DFT results

At the PET-MAD-S 1.6 (machine-learned potential) level, BeCdO2 (space group Pmn21) shows a unit cell volume of 81.88 Å³, a number of formula units Z of 2 and a volume per atom of 10.24 Å³.
At the r2SCAN+rVV10 level, RbSn3As3 (space group Pnma) shows a unit cell volume (Z = 4) of 838.6 Å³.
At the PET-OMat-S (machine-learned potential) level, Ca4HgSn2 (space group R-3m) shows a unit cell volume (hexagonal axes) of 667.9 Å³ and a number of formula units Z of 3.
According to r2SCAN+rVV10, orthorhombic TaVS<sub>4</sub> (space group Pmc2<sub>1</sub>) has a volume of the conventional unit cell (Z = 4) of 465.1 Å³.
At the BLYP level, TlBiS2 (space group R-3m) shows a unit cell volume (hexagonal axes) of 359.4 Å³ and a number of formula units Z of 3.
At the PBEsol level, CrWN2 (space group P-6m2) shows a unit-cell volume (Z = 1) of 36.48 Å³ and a volume per atom of 9.120 Å³.
At the PET-OMat-S (machine-learned potential) level, MgGeAs2 (space group I-42d) shows a cell volume V of 409.5 Å³ and a number of atoms in the cell of 16.
At the r2SCAN level, monoclinic YAlSiO<sub>5</sub> (space group P2<sub>1</sub>/c) shows a cell volume V (Z = 4) of 396.2 Å³.
According to r2SCAN+D4, triclinic AlSbBr<sub>5</sub> (space group P-1) has a cell volume (14 atoms) of 530.9 Å³.
At the r2SCAN level, tetragonal Co<sub>4</sub>AuGa<sub>5</sub> (space group P4/mmm) shows a volume of the conventional unit cell of 126.6 Å³ and a number of formula units Z of 1.
At the r2SCAN level, Tl3VSe4 (space group I-43m) shows a unit-cell volume (16 atoms) of 479.1 Å³ and a volume per atom of 29.94 Å³.
At the LDA level, monoclinic Al<sub>4</sub>P<sub>3</sub>As (space group Cm) shows a unit cell volume (16 atoms) of 330.1 Å³ and a volume per atom of 20.63 Å³.
According to PBEsol, tetragonal WCo<sub>3</sub> (space group I4/mmm) has a volume of the unit cell (16 atoms) of 179.3 Å³.
At the HSE06 level, orthorhombic Ti<sub>4</sub>Hf<sub>2</sub>Ir<sub>4</sub>Co<sub>2</sub>Al<sub>3</sub>Ga (space group Fmm2) shows a unit cell volume (64 atoms) of 944.0 Å³.
At the SevenNet-0 (machine-learned potential) level, monoclinic CoIr<sub>2</sub> (space group C2/c) shows a unit cell volume (Z = 4) of 160.3 Å³ and a volume per atom of 13.36 Å³.
According to r2SCAN, trigonal Al<sub>4</sub>Sb<sub>2</sub>O<sub>9</sub> (space group P-3) has a cell volume V (30 atoms) of 380.7 Å³ and a volume per atom of 12.69 Å³.
At the SevenNet-l3i5 (machine-learned potential) level, D019 YAl<sub>3</sub> shows a cell volume of 158.1 Å³ and a number of atoms in the cell of 8.
At the PBEsol level, orthorhombic Mg<sub>3</sub>RuPd<sub>2</sub>InGa<sub>2</sub> (space group Amm2) shows a volume of the unit cell of 300.2 Å³ and a number of formula units Z of 2.
At the r2SCAN level, CdSO₄ (space group I4₁/a) shows a unit cell volume (24 atoms) of 268.1 Å³ and a volume per atom of 11.17 Å³.
At the PET-OMat-S (machine-learned potential) level, tetragonal RbNaLiNiO<sub>2</sub> (space group I-4m2) shows a unit cell volume of 192.5 Å³ and a number of atoms in the cell of 12.
According to r2SCAN, rhombohedral CaAu<sub>8</sub>Bi<sub>3</sub> (space group R3m) has a cell volume (hexagonal axes, 36 atoms) of 773.6 Å³.
According to r2SCAN+rVV10, monoclinic CsRbAg<sub>2</sub>PdTe<sub>3</sub> (space group P2<sub>1</sub>/m) has a unit cell volume (16 atoms) of 496.8 Å³.
According to r2SCAN+rVV10, rhombohedral K<sub>3</sub>Ag<sub>3</sub>Sb<sub>2</sub> (space group R-3m) has a cell volume (hexagonal axes, Z = 3) of 722.9 Å³.
According to r2SCAN, Heusler ScPd2Al (space group Fm-3m) has a unit cell volume (Z = 4) of 255.2 Å³.
According to PET-OMat-S (machine-learned potential), hexagonal LaN (space group P6<sub>3</sub>/mmc) has a unit cell volume of 85.85 Å³, a number of atoms in the cell of 4 and a volume per atom of 21.46 Å³.
At the r2SCAN level, cubic LiGaO<sub>2</sub> (space group Fd-3m) shows a unit cell volume of 560.0 Å³, a number of atoms in the cell of 64 and a volume per atom of 8.750 Å³.
According to MACE-MPA-0 (machine-learned potential), rhombohedral LaRhO<sub>3</sub> (space group R-3c) has a unit-cell volume (hexagonal axes, 30 atoms) of 384.1 Å³.
According to LDA, rhombohedral TaVC<sub>2</sub> (space group R-3m) has a cell volume (hexagonal axes, 12 atoms) of 116.5 Å³.
At the PBEsol level, hexagonal Mg<sub>2</sub>HfZn<sub>6</sub> (space group P6/mmm) shows a unit cell volume of 145.5 Å³, a number of atoms in the cell of 9 and a volume per atom of 16.16 Å³.
At the rVV10 level, Ca12Al14O33 (space group I-4) shows a conventional cell volume of 1756 Å³ and a number of formula units Z of 2.
At the PET-OMat-S (machine-learned potential) level, ε-NbN shows a cell volume of 88.88 Å³ and a number of formula units Z of 4.
At the BEEF-vdW level, tetragonal BiO<sub>2</sub> (space group I4<sub>1</sub>/amd) shows a volume of the conventional unit cell of 220.8 Å³, a number of atoms in the cell of 12 and a volume per atom of 18.40 Å³.